Simulation summary

At the r²SCAN level, Nd₂Ni₂In [No. 127] shows a bandwidth of hyperbolic dispersion of 0.00 eV and a mean imaginary part of the interband dielectric function from 800 to 2500 nm of 44.
At the r²SCAN level, YCu₂Ga₃ [No. 191] shows a bandwidth of hyperbolic dispersion of 0.00 eV and a mean imaginary part of the interband dielectric function from 800 to 2500 nm of 24.
At the r2SCAN+rVV10 level, Ca₂InBi₅ [No. 65] shows a bandwidth of hyperbolic dispersion of 0.00 eV and a mean imaginary part of the interband dielectric function from 800 to 2500 nm of 59.
According to r2SCAN+rVV10, Ag2AuAsTe4 [P2/m] has a bandwidth of hyperbolic dispersion of 0.00 eV and a mean imaginary part of the interband dielectric function from 800 to 2500 nm of 45.
According to r²SCAN, Sr2Pd4AsP3 [P-4m2] has a bandwidth of hyperbolic dispersion of 0.00 eV and a mean imaginary part of the interband dielectric function from 800 to 2500 nm of 37.
According to r²SCAN, Y₄Pt₂In₅ [No. 10] has a bandwidth of hyperbolic dispersion of 0.00 eV and a mean imaginary part of the interband dielectric function from 800 to 2500 nm of 40.
According to r²SCAN, Pd₂CuZn₈ [No. 2] has a bandwidth of hyperbolic dispersion of 0.00 eV and a mean imaginary part of the interband dielectric function from 800 to 2500 nm of 33.
At the r²SCAN level, Zr₃Zn₃Al₂ [No. 63] shows a bandwidth of hyperbolic dispersion of 0.00 eV and a mean imaginary part of the interband dielectric function from 800 to 2500 nm of 40.
At the r²SCAN level, Sr₂MgAg₃Ga₄ [No. 115] shows a bandwidth of hyperbolic dispersion of 0.00 eV and a mean imaginary part of the interband dielectric function from 800 to 2500 nm of 33.
At the r²SCAN level, Pd₄SnSb₃ [No. 44] shows a bandwidth of hyperbolic dispersion of 0.00 eV and a mean imaginary part of the interband dielectric function from 800 to 2500 nm of 39.
According to r²SCAN, Zr₂S₃ [No. 163] has a bandwidth of hyperbolic dispersion of 0.16 eV and a mean imaginary part of the interband dielectric function from 800 to 2500 nm of 18.
According to r²SCAN, Nb₄InC₂O [No. 187] has a bandwidth of hyperbolic dispersion of 0.00 eV and a mean imaginary part of the interband dielectric function from 800 to 2500 nm of 38.
At the r²SCAN level, Pt₃Al₂ [No. 139] shows a bandwidth of hyperbolic dispersion of 0.00 eV and a mean imaginary part of the interband dielectric function from 800 to 2500 nm of 17.
According to r²SCAN, Mg₆RhBi₂ [No. 189] has a bandwidth of hyperbolic dispersion of 0.00 eV and a mean imaginary part of the interband dielectric function from 800 to 2500 nm of 22.
According to r2SCAN+rVV10, Au₃In₂Bi₂ [No. 12] has a bandwidth of hyperbolic dispersion of 0.00 eV and a mean imaginary part of the interband dielectric function from 800 to 2500 nm of 72.
According to r²SCAN, ScMo₃ [No. 71] has a bandwidth of hyperbolic dispersion of 0.00 eV and a mean imaginary part of the interband dielectric function from 800 to 2500 nm of 50.
At the r²SCAN level, Mg2IrP [Amm2] shows a bandwidth of hyperbolic dispersion of 0.00 eV and a mean imaginary part of the interband dielectric function from 800 to 2500 nm of 19.
At the r²SCAN level, La₄In [No. 87] shows a bandwidth of hyperbolic dispersion of 0.00 eV and a mean imaginary part of the interband dielectric function from 800 to 2500 nm of 57.
At the r²SCAN level, ThZn₂ [No. 191] shows a bandwidth of hyperbolic dispersion of 0.00 eV and a mean imaginary part of the interband dielectric function from 800 to 2500 nm of 32.
According to r²SCAN, Ba₂Rh₅Ga₄ [No. 69] has a bandwidth of hyperbolic dispersion of 0.00 eV and a mean imaginary part of the interband dielectric function from 800 to 2500 nm of 35.
According to r²SCAN, Ba₂Zn₃Al₂ [No. 12] has a bandwidth of hyperbolic dispersion of 0.00 eV and a mean imaginary part of the interband dielectric function from 800 to 2500 nm of 37.
At the r²SCAN level, Sr₂Zn₄In₃Sn [No. 115] shows a bandwidth of hyperbolic dispersion of 0.00 eV and a mean imaginary part of the interband dielectric function from 800 to 2500 nm of 23.
At the r²SCAN level, Ca₂Rh₂As [No. 15] shows a bandwidth of hyperbolic dispersion of 0.00 eV and a mean imaginary part of the interband dielectric function from 800 to 2500 nm of 28.
According to r²SCAN, CaNi₃ZnAl [No. 10] has a bandwidth of hyperbolic dispersion of 0.00 eV and a mean imaginary part of the interband dielectric function from 800 to 2500 nm of 37.